formula & space group & theory & remark & r²SCAN ΔE_ads(H) [eV] \\
\hline
Zr8C5 & R-3m & r2SCAN & −1.22 eV on another face & -1.52 \\